rhombohedral zinc gallium oxide Zn$_{2}$Ga$_{2}$O$_{5}$ (R3m), 600 K by r2SCAN => heat-carrier mean free path (median) 10 nm, median heat-carrier speed 2.9 km/s, median lifetime of heat-carrying phonons 3.2 ps
perovskite cadmium metastannate by r2SCAN => energy above the convex hull 9 meV atom⁻¹, cohesive energy E$_{c}$ 4.21 eV per atom, density ρ 7.65 g/cc, formation energy E$_{f}$ calculated with spin–orbit coupling (SOC) -1.630 eV per atom [measured: density = 7.615 g/cm³ (perovskite type, X-ray cell volume)]
monoclinic In$_{3}$Al$_{3}$P$_{5}$Bi (Cm) by PET-OMat-S (machine-learned potential) => lowest optical phonon frequency at Γ (imaginary shown as negative) 36.12 cm⁻¹
tetragonal silver copper gallium selenide AgCuGa$_{2}$Se$_{4}$ (I-4), V$_{\mathrm{Ga}}$, Wyck. 2d, x/a = 0, y/b = 0.5, z/c = 0.75 by HSE06 (remark: further charges may be stable) => (2-/3-) triple acceptor level above the valence band 1.01 eV, (2-/3-) triple acceptor level below the conduction band 0.29 eV
tetragonal hafnium aluminum carbide HfAlC$_{2}$ (P4/mmm), +2.4% [001] uniaxial strain, lateral dimensions fixed by HISS (remark: without LO-TO splitting) => maximum zone-center phonon frequency (no LO-TO splitting) 625 cm⁻¹
triclinic copper tin fluoride CuSnF$_{6}$ (P-1) by MACE-MPA-0 (machine-learned potential) (remark: doubtful) => lowest optical phonon frequency at Γ (imaginary shown as negative) 73.71 cm⁻¹
rhombohedral zirconium aluminum carbide ZrAl$_{8}$C$_{7}$ (R-3m), 300 K by r2SCAN => third- to second-order force ratio F$_{3}$/F$_{2}$ in percent at classical thermal displacements 13, percentage contribution of four-phonon processes to the scattering of heat-carrying phonons 4, coherence contribution to lattice thermal conductivity in percent 2
orthorhombic intermetallic SrAg$_{2}$Pd (Cmcm) by vdW-DF2 => DOS within ~0.4 eV of E$_{F}$ 0.340 states/eV per atom